[PBEsol+DMFT] full-Heusler HfNi2Sn (Fm-3m), (110) surface, 4.4 Å film: electronic specific heat coefficient = 8.216 mJ/(mol K²)
[r²SCAN] Cu2HgSSe3Si (Cm): vibrational entropy at 50 K = 50.4 J/(mol K), vibrational entropy at 100 K = 119.2 J/(mol K), vibrational entropy at 200 K = 224.0 J/(mol K), vibrational entropy at 298 K = 295.2 J/(mol K), vibrational entropy at 600 K = 428.8 J/(mol K), vibrational entropy at 1000 K = 529.6 J/(mol K)
[r²SCAN] Ba3CaGa3 (P6_3/mmc): E_above_hull = 34 meV atom⁻¹, energy of cohesion = 2.80 eV atom⁻¹, density of states at the Fermi energy = 0.61 per eV per atom, unrenormalised electronic heat capacity coefficient = 10.08 mJ/(mol K²), calculated density = 4.63 g cm⁻³
[r²SCAN] BaCaCuSr2 (P4/mmm): E_above_hull = 67 meV atom⁻¹, energy of cohesion = 2.30 eV atom⁻¹, density of states at the Fermi energy = 0.90 per eV per atom, unrenormalised electronic heat capacity coefficient = 10.60 mJ/(mol K²), calculated density = 3.07 g cm⁻³
[PET-OMat, harmonic, on a structure that the potential relaxed and DFT didn't] MoO5W (P-1): upper-to-lower edge frequency ratio of the lowest phonon band gap (machine-learning potential, 1 if no gap) = 1, E_ZP (ML potential) = 69.3 meV atom⁻¹, vibrational entropy at 298 K by a learned potential = 128.1 J/(mol K)
[r²SCAN] YAgIn6 (Cmmm): E_above_hull = 89 meV atom⁻¹, energy of cohesion = 2.87 eV atom⁻¹, density of states at the Fermi energy = 0.49 per eV per atom, unrenormalised electronic heat capacity coefficient = 9.28 mJ/(mol K²), calculated density = 7.47 g cm⁻³
[r²SCAN] Ga2O12RuSr6 (C2/m): vibrational entropy at 50 K = 34 J/(mol K), vibrational entropy at 100 K = 134 J/(mol K), vibrational entropy at 200 K = 338 J/(mol K), vibrational entropy at 298 K = 500 J/(mol K), vibrational entropy at 600 K = 830 J/(mol K), vibrational entropy at 1000 K = 1088 J/(mol K)
[r2SCAN+U] CrCuF6 (R-3): C_V,m at 50 K = 18.4 J/(mol K), C_V,m at 100 K = 64.8 J/(mol K), C_V,m at 200 K = 131.2 J/(mol K), C_V,m at 298 K = 161.6 J/(mol K), C_V,m at 600 K = 188.8 J/(mol K), C_V,m at 1000 K = 195.2 J/(mol K)